{"compound": "CePt4In", "space_group": "F-43m", "method": "GGA-PBEsol", "conventional cell volume (Z = 4) [Å³]": 433.6, "volume per atom [Å³]": 18.07}
{"compound": "Ba2NiO6U", "space_group": "#225", "method": "HSE", "conventional cell volume (Z = 4) [Å³]": 578.1, "volume per atom [Å³]": 14.45}
{"compound": "B2CeO6Rb3", "space_group": "#164", "method": "r2SCAN+U", "conventional cell volume [Å³]": 204.6, "number of formula units Z": 1}
{"compound": "CuInSiTe4", "space_group": "#82", "method": "r2SCAN+rVV10", "conventional cell volume [Å³]": 431.9, "number of formula units Z": 2, "volume per atom [Å³]": 30.85}